{"formula": "Y2Sc", "sg": "C2/m", "xc": "r²SCAN", "formation energy [eV per atom]": 0.03}
{"formula": "Y2NBi", "sg": "P4/nmm", "xc": "MACE-MPA-0 (machine-learned potential)", "lowest optical phonon at the zone centre (negative if imaginary) [cm⁻¹]": 50.98}
{"formula": "Co2NiAl5", "sg": "I4mm", "xc": "r²SCAN", "lattice constant a [Å]": 3.997, "lattice constant c [Å]": 12.36, "density [g/cm³]": 5.240, "mean distance to the nearest neighbour [Å]": 2.477, "shortest distance from Co to its first shell of neighbours [Å]": 2.441, "longest distance from Co to its first shell of neighbours [Å]": 3.124}
{"formula": "TlInSiS4", "sg": "Pnma", "xc": "r²SCAN+rVV10", "nearest neighbours (Si–S) [Å]": 2.11, "nearest neighbours (In–S) [Å]": 2.41, "nearest neighbours (Tl–S) [Å]": 3.09}
{"formula": "monoclinic YTaO4(010)/tetragonal MgF2(100) junction", "xc": "r²SCAN+rVV10 with HSE06 band edges", "valence offset (film less substrate) [eV]": 2.25, "conduction offset (film less substrate) [eV]": -1.75}
{"formula": "YGe2", "sg": "I41/amd", "measured": "band gap = 0 eV (Cc (tetragonal), a metal, no gap)", "xc": "GGA-PBEsol", "calculated band gap [eV]": 0.00}
{"formula": "MgAg2GeS4", "sg": "I-4", "xc": "GGA-PBEsol", "elastic Debye temperature [K]": 244.2}
{"formula": "Nb2MoO8", "sg": "P1", "case": "interstitial O", "xc": "HSE", "transition level above valence band (+1/0) [eV]": 2.02, "transition level below conduction band (+1/0) [eV]": 1.27, "transition level above valence band (0/-2) [eV]": 2.30, "transition level below conduction band (0/-2) [eV]": 1.00}
{"formula": "barium triselenide", "sg": "P-42_1m", "case": "substitutional oxygen on the selenium site, site 4e at 0.19 0.69 0.48", "xc": "r²SCAN+rVV10 with HSE06 band edges", "zero phonon line (hole capture at charge -2) [eV]": 1.43, "relaxation energy (hole capture at charge -2) [eV]": 0.71, "mean phonon energy (hole capture at charge -2) [meV]": 19, "lower bound on the Huang Rhys factor (hole capture at charge -2)": 38.4, "classical barrier to nonradiative capture (hole capture at charge -2) [eV]": 0.18, "emission peak if radiative (hole capture at charge -2) [eV]": 0.71}
{"formula": "AuRhTeO6", "sg": "P-31c", "xc": "r²SCAN", "distance to the next valence band of its spin [eV]": 0.17}
{"formula": "In4As3P", "sg": "Pmm2", "case": "As vacancy, site 1c at 0.5 0 0.25, in the growth that favours it most", "xc": "r²SCAN+rVV10 with HSE06 band edges", "formation energy with Fermi level in mid gap [eV]": 2.06}
{"formula": "hexagonal Pd2Ge", "sg": "P-62m", "case": "-2% biaxial strain in the (0001) plane", "xc": "GGA-PBEsol", "remark": "without LO-TO splitting", "highest zone-center phonon frequency [cm⁻¹]": 257}